First-principles data

La5Si2P2 (Cmce, no. 64), (100) face, top layer P, then 2 La | r²SCAN+rVV10 | γ_surf: 0.9 J/m^2
AuGaSe2 (Cc, no. 9), (111) face | r²SCAN+rVV10 | γ_surf: 0.6 J/m^2
TiNb3S6 (P6322, no. 182), (0001) face, top layer a half layer of Ti, then 3 S | r²SCAN | γ_surf: 1.0 J/m^2
NbCu2 (P6/mmm, no. 191), (11-20) face, thickness t = 4.2 Å | PET-OMAD-S (machine-learned potential) | γ_surf: 1.9 J/m^2
YAlGe (Cmcm, no. 63), (010) face | r²SCAN | γ_surf: 1.3 J/m^2
GeSb12O20 (I23, no. 197), (110) face | r²SCAN | γ_surf: 0.5 J/m^2
FeSi2 (Cmce), (201) surface, no spin | r²SCAN | γ_surf: 2.3 J/m^2
GaSe (Iba2, no. 45), (110) face | r²SCAN+rVV10 (remark: may be polar) | γ_surf: 0.6 J/m^2
Cd4TlBiAs4 (P2/m, no. 10), (201) face | r²SCAN+rVV10 | γ_surf: 0.5 J/m^2
Sr3Ir (Cmcm, no. 63), (041) face | r²SCAN+rVV10 | γ_surf: 0.4 J/m^2
NiFe (P4/nmm, no. 129), (100) face, thickness t = 6.1 Å | vdW-DF-cx (remark: doubtful: it includes the strain energy of another functional's geometry) | γ_surf: 3.2 J/m^2
tongbaite (Cr3C2), (101) face, spin polarisation off | PBEsol | γ_surf: 3.0 J/m^2
ordered Cd0.75Zn0.25S (I-42m, no. 121), (110) face | r²SCAN+rVV10 | γ_surf: 0.6 J/m^2
ordered In0.75Ga0.25S (Pm, no. 6), (100) face | r²SCAN+rVV10 | γ_surf: 0.6 J/m^2
HfAgZn (P-6m2), (11-20) surface, 6.8 Å film | r²SCAN | γ_surf: 1.7 J/m^2
CaPt2Ga2 (I4/mmm, no. 139), (100) face, thickness t = 6.1 Å | optB88-vdW (remark: doubtful: it includes the strain energy of another functional's geometry) | γ_surf: 1.1 J/m^2
VCrMn4Co6B6 (Pm, no. 6), (100) face | r²SCAN | γ_surf: 2.8 J/m^2
YPd3Ag2Hg (Cmmm, no. 65), (010) face | r²SCAN | γ_surf: 0.8 J/m^2
chalcopyrite CuGaSe2 (I-42d), (111) surface | r²SCAN+rVV10 (remark: may be polar) | γ_surf: 0.7 J/m^2
Ca2Mo3O8 (P63mc), (10-10) surface | r²SCAN | γ_surf: 1.6 J/m^2
fcc Co, (111) face | r²SCAN | γ_surf: 2.4 J/m^2 [lab value: Co (Fm-3m): mean surface energy = 2.282 J/m² (high temperature, near melting point)]
anatase TiO2 (I41/amd), (213) surface | r²SCAN+rVV10 | γ_surf: 1.1 J/m^2 [lab value: TiO2 (anatase, I41/amd): mean surface energy = 0.7 J/m²]
LaAl3O6 (C2/c), (10-1) surface, ending in Al over 2 O | r²SCAN | γ_surf: 0.9 J/m^2
NF3 (R3m), (12-32) surface | r²SCAN+rVV10 | γ_surf: 0.1 J/m^2